Crystal; Symmetry; Method; Result
PdGaF6; P-1; r²SCAN; "volume of the unit cell 96.91 Å³; number of atoms in the cell 8; volume per atom 12.11 Å³"
α-CuAlCl4; -; r²SCAN; "volume of the unit cell (Z = 2) 295.6 Å³; volume per atom 24.63 Å³"
Sn2OH2; C2/m; LDA; "volume of the unit cell 298.6 Å³; number of formula units Z 4; volume per atom 14.93 Å³"
TiCoPtAl; F-43m; r2SCAN+rVV10; volume of the unit cell (Z = 4) 221.9 Å³
CaY3Bi4; P2/c; r2SCAN+rVV10; "volume of the unit cell 507.5 Å³; number of formula units Z 2"
CdMg3S4; Cm; GGA-PBEsol; "volume of the unit cell 369.2 Å³; number of formula units Z 2"
BaLaVO4; Cmcm; GGA-PBEsol; volume of the unit cell (28 atoms) 386.6 Å³
VCdI4; C2/m; vdW-DF-C09; "volume of the unit cell 397.5 Å³; number of formula units Z 2"
NaNbO3; P2/c; r²SCAN; "volume of the unit cell 545.6 Å³; number of atoms in the cell 40"
CsCl-type CsBr; Pm-3m; r²SCAN; "volume of the unit cell 80.89 Å³; number of formula units Z 1"
K2ZnS2; Ibam; r²SCAN; "volume of the unit cell 523.6 Å³; number of formula units Z 4"
HfWN2; C2/m; AM05; volume of the unit cell (Z = 6) 255.8 Å³
Pr3Tm2Ru2; C2/c; r²SCAN; "volume of the unit cell 764.7 Å³; number of atoms in the cell 28; volume per atom 27.31 Å³"
cubic perovskite SrRuO3; -; GGA-PBEsol; "volume of the unit cell (5 atoms) 59.56 Å³; volume per atom 11.91 Å³"
Ga2AlP3; P3m1; GGA-PBEsol; volume of the unit cell (6 atoms) 121.3 Å³
ZrMo2O7; Pc; r2SCAN+rVV10; "volume of the unit cell (Z = 8) 940.8 Å³; volume per atom 11.76 Å³"